DFT results

Task: estimate the r²SCAN result for tetragonal lanthanum iron arsenide oxide (temperature: 300 K).
Answer: cubic anharmonicity of the forces at classical thermal amplitudes as a percentage of the harmonic term 17, percent of heat-carrying phonon scattering due to four-phonon processes 13 and Wigner coherence term as a percentage of total κ_L 1

Q: What does r²SCAN give for the Y 3d core level of Ba5Y8Mn4O21 (I4/m, #87) (reference: yttrium, in space group 194)?
A: The core-electron binding energy (CEBE) measured from the VB top is 156.90 eV, the core-level ΔE_b is 1.10 eV, the initial-state CLS is -1.01 eV and the relaxation contribution to the binding energy shift is 2.11 eV.

Task: estimate the r²SCAN result for Ti4Co2Al5 (P2/m).
Answer: average Bader volume per Ti atom 11.0 Å^3, average Bader volume per Co atom 18.1 Å^3 and average Bader volume per Al atom 17.6 Å^3

Q: What does r²SCAN give for WFeSn (F-43m, #216)?
A: The D_calc is 11.93 g/cm3, the energy relative to competing phases is 326 meV/atom and the cohesive energy (E_coh) is 4.97 eV/atom.

Task: estimate the r²SCAN+rVV10 result for Sr2CdSbP (Cmc21, #36).
Answer: energy separation between the two highest valence bands 0.17 eV

Task: estimate the r²SCAN-L result for Ba2As (Fm-3m, #225).
Answer: average DOS within approximately ±0.2 eV of the Fermi level 0.666 states/eV per atom and average Fermi velocity 3.808 10⁵ m/s

Task: estimate the r²SCAN+rVV10 result for C8H6O5Pb (P21/c, #14).
Answer: Pb 6s electron count per atom (filled states) 1.9, barycentre of the filled part of the Pb 6s band referenced to the valence band edge E_v -4.76 eV, Pb 6p electron count per atom (filled states) 0.9, barycentre of the filled part of the Pb 6p band referenced to the valence band edge E_v -3.39 eV, H 1s electron count per atom (filled states) 0.6 and barycentre of the filled part of the H 1s band referenced to the valence band edge E_v -5.50 eV

Q: What does r²SCAN give for BaAuGe (P63/mmc, #194)?
A: The magnetic polarization J is 0.021 T and the spin polarisation at the Fermi level is -18 %.

Q: What does r²SCAN give for Sc2Se2S (Immm, #71)?
A: The mean atomic volume is 23.2 A^3/atom.

Task: estimate the r²SCAN+rVV10 with HSE06 band edges result for the ruthenium (0001)–tellurium dioxide (100) (paratellurite structure) interface.
Answer: n-type Schottky barrier height 2.06 eV

Q: What does HSE give for Sr3EuN2Cl2 (Cm)?
A: The calculated E_gap is 1.42 eV.

Task: estimate the HSE06+SOC result for electron transport in CALYO (I4mm, #107).
Answer: Seebeck coefficient α for a doping density of 1e+18/cm³ at 900 K -567 uV/K, Seebeck coefficient α for a doping density of 1e+19/cm³ at 900 K -370 uV/K and Seebeck coefficient α for a doping density of 1e+20/cm³ at 900 K -183 uV/K

Q: What does r²SCAN give for Mg2AlSi (P21/m, #11)?
A: The interband ε_2 at 0.5 eV is 34, the interband ε_2 at 0.75 eV is 29, the interband ε_2 at 1 eV is 31, the interband ε_2 at 1.25 eV is 33, the interband ε_2 at 1.5 eV is 34 and the interband ε_2 at 2 eV is 39.

Task: estimate the r²SCAN result for Rb2Tl3PuO6 (C2/m, #12).
Answer: m_h* (∥ b) 0.80 mₑ, effective hole mass along a direction tilted 3° from the normal to the a–b plane 1.5 mₑ and hole effective mass at 3° from the a axis 1.9 mₑ

Q: What does DFT-LDA give for CsPN2 (Fd-3m)?
A: The frequency of the lowest Γ-point optical mode (negative values denote imaginary frequencies) is 147.7 cm^-1.

Q: What does r²SCAN give for HfZrZn4 (Immm, #71) (remark: metallic, and in good metals electrons carry most of the heat)?
A: The B/G is 1.52, the longitudinal sound velocity is 5.04 km/s, the transverse sound velocity is 2.98 km/s, the v_m is 3.30 km/s, the T_D is 385 K and the minimum lattice thermal conductivity is 0.94 W m-1 K-1.